1. tetragonal Nb2Ge (I4/mcm): PET-MAD-S 1.6 (machine-learned potential) volume 17.0 Å³/atom
2. P4Se3 (Pnma): PET-OMat-S+D3(BJ) (machine-learned potential) energy of formation 0.01 eV/atom
3. Ti5MnIr4 (P4/mmm): DFT-r2SCAN field gradient Vzz (Mn) 4.76 ×10²¹ V/m², field gradient's asymmetry (Mn) 0.00, quadrupole coupling size (Mn) 38.0 MHz, highest NQR line (Mn) 11.4 MHz
4. tetragonal Rb2CaEuSb2 (P-4m2): r2SCAN+rVV10 rms displacement at 298 K (Rb, c) 0.158 Å, rms displacement at 298 K (Rb, perpendicular to c) 0.212 Å, rms displacement at 298 K (Ca, c) 0.147 Å, rms displacement at 298 K (Ca, perpendicular to c) 0.121 Å, rms displacement at 298 K (Eu, c) 0.145 Å, rms displacement at 298 K (Eu, perpendicular to c) 0.118 Å
5. Sr3Pd2Bi3 (Cmcm): r2SCAN+rVV10 states at the Fermi level 0.32 per eV per atom
6. tetragonal Zr2Pd9Te (P4/mmm): DFT-r2SCAN nearest neighbours (Zr–Pd) 2.77 Å, nearest neighbours (Pd–Pd) 2.80 Å, nearest neighbours (Pd–Te) 2.83 Å
7. MgSe2O5 (Pbcn), interstitial H: r2SCAN with HSE06 band edges zero phonon line (hole capture at charge 0) 2.29 eV, relaxation energy (hole capture at charge 0) 1.43 eV, mean phonon energy (hole capture at charge 0) 54 meV, lower bound on the Huang Rhys factor (hole capture at charge 0) 26.8, classical barrier to nonradiative capture (hole capture at charge 0) 0.13 eV, emission peak if radiative (hole capture at charge 0) 0.86 eV
8. tetragonal TaVPt2 (P4/mmm): DFT-r2SCAN mean Bader charge (Ta) 1.29 e, mean Bader charge (V) 1.01 e, mean Bader charge (Pt) -1.15 e